First-principles data

orthorhombic CsCu₂I₃ (space group Cmcm, no. 63)
functional: DFT (r2SCAN)
enthalpy of formation: -0.74 eV atom⁻¹

rhombohedral CaPb₂TeO₆ (space group R3̄, no. 148)
functional: hybrid DFT (HSE06)
net magnetic moment μ: 0.00 μ_B/atom

KPaF6 (space group Fm-3m)
functional: DFT-PBEsol
average volume per atom: 26.6 A^3/atom

tetragonal Li₂PdH₃ (space group I4/mmm, no. 139)
functional: DFT (r2SCAN)
enthalpy of formation: -0.35 eV atom⁻¹

tetragonal copper chromite (CuCr₂O₄) (space group I4₁/amd, no. 141)
functional: DFT (r2SCAN)
calculated min. direct gap: 0.41 eV

hexagonal NaSnP (space group P6₃mc, no. 186)
functional: DFT-PBE
net magnetic moment μ: 0.00 μ_B/atom

orthorhombic copper dialuminide (CuAl₂) (space group Cmcm, no. 63)
functional: DFT-PBEsol
remark: without LO-TO splitting
highest phonon wavenumber at q = 0 (without LO–TO splitting): 350 cm^-1

monoclinic Fe₃(H₂PO₄)(PO₄)(OH)₅·H₂O (space group Cm, no. 8)
functional: r²SCAN+U+rVV10
enthalpy of formation: -1.59 eV atom⁻¹

InF3 (space group R-3c), at 5 GPa
functional: PET-MAD-S 1.6 (machine-learned potential)
minimum optical phonon frequency ω_min at the Γ point (imaginary modes negative): 85.27 cm^-1

B-Ta2O5 (space group C2/c)
functional: DFT (r2SCAN)
D_calc: 8.75 g cm⁻³
signed distance to the hull of all other phases (positive above): -112 meV atom⁻¹
cohesive energy: 7.39 eV atom⁻¹
experiment: Ta2O5 (phase not stated): cohesive energy 7.16 eV per atom (atomization enthalpy at 298 K, from measured heats, thermochemical cycle); Ta2O5 (α, tetragonal): density 8.53 g/cm³ (X-ray)

ZrHfCN (space group P4/mmm)
functional: DFT-PBEsol
D_calc: 10.19 g cm⁻³
mean NN distance: 2.289 Å
lattice parameter a: 3.244 Å
lattice parameter c: 4.578 Å
mean bond length between the Zr site and its 6 nearest neighbours: 2.292 Å

Al4PSb3 (space group R3m), on the lattice of Al4PAs3
functional: LAK
calculated E_gap: 0.60 eV